At the r2SCAN+rVV10 level, SrLaAgTe3 in P2_1/m shows an electron effective mass along [010] of 0.31 m_e, an effective electron mass at 2° to the a direction of 0.37 m_e and an effective electron mass at 2° to the ab-plane normal of 6.8 m_e.
According to r2SCAN+rVV10, OsOBrCl in Imm2 has an electron effective mass along [010] of 0.11 m_e, an effective mass of electrons along the crystallographic a axis of 11 m_e and an electron mass parallel to the c-axis of 13 m_e.
According to r2SCAN+rVV10, K8P2Po in Immm has an electron effective mass along [010] of 0.21 m_e, an effective mass of electrons along the crystallographic a axis of 0.22 m_e and an electron mass parallel to the c-axis of 0.22 m_e.
At the r2SCAN+rVV10 level, Ca2Bi10O17 in Cm shows an effective electron mass at 2° to the a direction of 0.43 m_e, an effective electron mass at 2° to the ab-plane normal of 1.4 m_e and an electron effective mass along [010] of 1.5 m_e.
According to r2SCAN+rVV10, PbEu3I8 in P3m1 has a mn* parallel to the (001) plane of 0.30 m_e.
At the r2SCAN+rVV10 level, Cs2ZnCrS4 in Fddd shows an effective mass of electrons along the crystallographic a axis of 3.4 m_e and an electron effective mass along [010] of 7.1 m_e.
At the r²SCAN level, Ra3In2MoO9 in P-3m1 shows a mn* parallel to the (001) plane of 1.7 m_e.
According to r2SCAN+rVV10, Tl4Pm3ErS8 in R-3m has a mn* parallel to the (001) plane of 0.69 m_e and an electron mass parallel to the c-axis of 7.4 m_e.
According to r²SCAN, Li2AlF5 in Cmcm has an effective mass of electrons along the crystallographic a axis of 0.65 m_e, an electron mass parallel to the c-axis of 0.70 m_e and an electron effective mass along [010] of 0.70 m_e.
According to r2SCAN+rVV10, NaAgSrBr4 in Imma has an electron effective mass along [010] of 0.30 m_e, an electron mass parallel to the c-axis of 0.36 m_e and an effective mass of electrons along the crystallographic a axis of 0.38 m_e.
According to r2SCAN+rVV10, SrLaAgSe3 in Cmcm has an effective mass of electrons along the crystallographic a axis of 0.55 m_e, an electron effective mass along [010] of 1.4 m_e and an electron mass parallel to the c-axis of 1.4 m_e.
At the r²SCAN level, CuPO3 in C2/m shows a me* (4° from [10−1]) of 0.50 m_e, a me* along [101] of 1.0 m_e and an electron effective mass along [010] of 1.1 m_e.
At the r2SCAN+rVV10 level, AsS5Cl in P1 shows a me* (6° from [1−10]) of 0.90 m_e, a me* (19° from [111]) of 1.6 m_e and a me* (8° from [11−1]) of 4.0 m_e.
According to r²SCAN, K3CaMg2H9 in P-3m1 has a mn* parallel to the (001) plane of 0.58 m_e and an electron mass parallel to the c-axis of 0.61 m_e.
At the r²SCAN level, Cs2Pb3 in C2/c shows an effective mass mn* for electrons 14° away from the c axis of 0.31 m_e, an electron effective mass m* along a direction tilted 14° from the reciprocal axis a* of 0.86 m_e and an electron effective mass along [010] of 2.6 m_e.
According to r2SCAN+rVV10, C6H5OF in P2_1 has an electron effective mass along [010] of 1.4 m_e, an effective electron mass at 18° to the a direction of 4.2 m_e and an effective electron mass at 18° to the ab-plane normal of 12 m_e.
At the r²SCAN level, Sr2DyCu2GaO7 in Ima2 shows an electron mass parallel to the c-axis of 0.70 m_e, an electron effective mass along [010] of 0.70 m_e and an effective mass of electrons along the crystallographic a axis of 44 m_e.
According to r²SCAN, Na2BaOsO5 in Immm has an electron effective mass along [010] of 0.68 m_e, an electron mass parallel to the c-axis of 1.9 m_e and an effective mass of electrons along the crystallographic a axis of 2.1 m_e.
At the r²SCAN level, CuZnV2O7 in C2 shows an electron mass parallel to the c-axis of 2.1 m_e, an electron effective mass along [010] of 3.0 m_e and a me* (⊥ bc) of 12 m_e.
According to r2SCAN+rVV10, CdI2-type GeI2 in P-3m1 has a mn* parallel to the (001) plane of 0.25 m_e and an electron mass parallel to the c-axis of 1.6 m_e.
According to r²SCAN, M-type HoTaO4 has an effective mass mn* for electrons 7° away from the c axis of 1.1 m_e, an electron effective mass m* along a direction tilted 7° from the reciprocal axis a* of 1.8 m_e and an electron effective mass along [010] of 2.2 m_e.
At the r2SCAN+rVV10 level, CsNdCdTe3 in Cmcm shows an effective mass of electrons along the crystallographic a axis of 0.26 m_e, an electron mass parallel to the c-axis of 1.4 m_e and an electron effective mass along [010] of 1.9 m_e.
At the r²SCAN level, Lu(OH)Se in P2_1/m shows an electron effective mass along [010] of 0.79 m_e, an effective electron mass at 7° to the ab-plane normal of 1.0 m_e and an effective electron mass at 7° to the a direction of 1.4 m_e.
According to r²SCAN, LiGe2N3 in Cmc2_1 has an electron mass parallel to the c-axis of 0.27 m_e, an electron effective mass along [010] of 0.34 m_e and an effective mass of electrons along the crystallographic a axis of 0.36 m_e.
According to r2SCAN+rVV10, KTl2Cl3 in Immm has an electron effective mass along [010] of 0.47 m_e, an effective mass of electrons along the crystallographic a axis of 0.53 m_e and an electron mass parallel to the c-axis of 0.87 m_e.
At the r²SCAN level, RbK3As2O5 in Cm shows a me* (9° from [101]) of 0.84 m_e, an electron effective mass along [010] of 2.1 m_e and a me* (23° from [10−1]) of 4.9 m_e.
At the r²SCAN level, AgVO3 in R-3 shows a mn* parallel to the (001) plane of 3.4 m_e and an electron mass parallel to the c-axis of 6.6 m_e.
At the r2SCAN+rVV10 level, C6H18Cl2N6Pt in P21/c shows an electron effective mass along [010] of 11 m_e, an electron effective mass m* along a direction tilted 6° from the reciprocal axis a* of 12 m_e and an effective mass mn* for electrons 6° away from the c axis of 22 m_e.
At the r2SCAN+rVV10 level, KPbYCl6 in P-31c shows a mn* parallel to the (001) plane of 2.8 m_e and an electron mass parallel to the c-axis of 3.5 m_e.
At the r2SCAN+rVV10 level, Ba3Sn2P4 in P2_1/c shows a me* (10° from [10−1]) of 0.43 m_e, a me* (11° from [101]) of 0.70 m_e and an electron effective mass along [010] of 2.4 m_e.
According to r²SCAN, CuFe2S4 in R3m has a mn* parallel to the (001) plane of 2.5 m_e and an electron mass parallel to the c-axis of 3.0 m_e.
At the r2SCAN+rVV10 level, C9H8N2O7S in P-1 shows a conduction-band effective mass at 20° to the b direction of 1.7 m_e, an effective mass mn* for electrons 17° away from the c axis of 3.7 m_e and an electron effective mass m* along a direction tilted 4° from the reciprocal axis a* of 7.3 m_e.